Calculated properties

DFT (r2SCAN) gives Ho2AlGe2 (P4/mbm, No. 127) a cell volume (10 atoms) of 205.6 Å³ and a volume per atom of 20.56 Å³.

r2SCAN+rVV10 gives Nb3I6F (Cmce, No. 64) a unit cell volume (Z = 8) of 2710 Å³ and a volume per atom of 33.88 Å³.

DFT (r2SCAN) gives Sr2CdB2O6 (C2/m, No. 12) a cell volume V (Z = 2) of 271.8 Å³.

r2SCAN+rVV10 predicts that Ge3C8F6 (R3) has a conventional cell volume (hexagonal axes) of 767.6 Å³, a number of formula units Z of 3 and a volume per atom of 15.05 Å³.

DFT-LDA gives B20 RuSi a cell volume V of 101.6 Å³ and a number of atoms in the cell of 8.

rMS-RPBEl gives K4SiCN4 (C2/m) a unit cell volume (20 atoms) of 444.1 Å³.

DFT (PBEsol) gives Cu2ZnSiS3Te (Cc, No. 9) a volume of the conventional unit cell of 627.5 Å³, a number of formula units Z of 4 and a volume per atom of 19.61 Å³.

DFT (PBEsol) predicts that TaAg2In (P4mm) has a unit cell volume (4 atoms) of 71.18 Å³.